Q: What does RPA, on RPBE's structures give for the (10-10) surface of Pt2InSb in P-6m2?
A: The adsorption energy of CO in the RPA is -0.59 eV.

Task: estimate the r²SCAN result for Sn2AsS in R-3m.
Answer: reflectance (450 nm) 65 %, reflectance (550 nm) 68 %, reflectance (633 nm) 66 % and reflectance (650 nm) 64 %

Q: What does r²SCAN shifted to the HSE06 gap give for Ba2In2O5 in P4/mmm?
A: The calculated onset above band gap is 0.89 eV, the onset of direct absorption at 10 per μm is 4.34 eV, the direct absorption at 589 nm is 0.00 per μm and the efficiency of an ideal solar cell 0.5 μm thick by direct absorption is 8.5 %.

Task: estimate the r²SCAN result for Mg3RuZn8 in P3m1.
Answer: reflectance (450 nm) 67 %, reflectance (550 nm) 62 %, reflectance (633 nm) 64 % and reflectance (650 nm) 64 %

Task: estimate the r²SCAN+U result for Ca2CoTaO6 in P21/m.
Answer: electron density of states mass 29 m_e, effective density of conduction states at 300 K 4e+21 per cm³, distance to the next conduction band of its spin 0.00 eV, hole mass 1.8 m_e, hole density of states mass 6.2 m_e and effective density of valence states at 300 K 3.8e+20 per cm³

Task: estimate the r²SCAN result for Y2IrO6 in P21/c.
Answer: nearest neighbours (Ir–O) 1.91 Å and nearest neighbours (Y–O) 2.24 Å

Q: What does r²SCAN with HSE06 band edges give for boron incorporated on the silicon sublattice (B_Si) in 2H-SiC in P63mc (under the most favorable growth conditions for the defect)?
A: The formation energy with Fermi level in mid gap is 1.31 eV.

Q: What does r²SCAN+rVV10 give for Rb4AgAuP2 in C2/m?
A: The electron mass (at 2° from the normal to the ab plane) is 0.20 m_e, the electron mass (along b) is 0.59 m_e and the electron mass (at 2° from a) is 0.71 m_e.

Task: estimate the r²SCAN result for the FeCoSi(210) surface in Pnma.
Answer: surface energy 1.83 J/m2

Q: What does r²SCAN give for Mn3FeS4 in P-43m?
A: The electrons per atom (filled shells, Mn 3d) is 5.4, the band centre from the valence band top (filled shells, Mn 3d) is -3.21 eV, the electrons per atom (filled shells, Fe 3d) is 6.5, the band centre from the valence band top (filled shells, Fe 3d) is -3.32 eV, the electrons per atom (filled shells, S 3p) is 4.9 and the band centre from the valence band top (filled shells, S 3p) is -3.90 eV.

Q: What does r²SCAN with HSE06 band edges give for Cl on Se's site in TlPt2Se3 in P-3m1?
A: The emission width at 300 K (hole capture at charge 0) is 0.26 eV.

Q: What does r²SCAN give for TmAlB4 in Pbam?
A: The plasma frequency is 4.08 eV, the rms Fermi velocity is 7.46 ×10⁵ m/s, the resistivity times mean free path is 23.7 ×10⁻¹⁶ Ω m², the lowest plasma frequency is 3.22 eV, the highest plasma frequency is 5.38 eV and the resistivity times mean free path along best axis is 14.7 ×10⁻¹⁶ Ω m².